| formula | space group | system | method | remark | absolute Seebeck coefficient S(T = 900 K) at doping level N = 1e+18 cm⁻³ [μV K⁻¹] | absolute Seebeck coefficient S(T = 900 K) at doping level N = 1e+19 cm⁻³ [μV K⁻¹] | absolute Seebeck coefficient S(T = 900 K) at doping level N = 1e+20 cm⁻³ [μV K⁻¹] | absolute Seebeck coefficient S(T = 900 K) at doping level N = 1e+21 cm⁻³ [μV K⁻¹] |
|---|---|---|---|---|---|---|---|---|
| trigonal GaSrGeH | P3m1 | n-type carriers | r2SCAN+SOC | The undoped crystal's own electrons and holes change the coefficient by 10 μV/K or more up to 10¹⁸ per cm³ at 900 K, and the second set's often at heavier doping and lower temperature too. Those values hang on the gap, and on giving electrons and holes the same relaxation time. r2SCAN usually makes a gap too narrow. HSE06 gives these bands a gap of 0.97 eV | -467 | -445 | -254 | -99 |